formula  symmetry  method  resistivity times mean free path along worst axis [×10⁻¹⁶ Ω m²]
AlPt4La2Ge3  P-4m2, #115  r²SCAN  42.8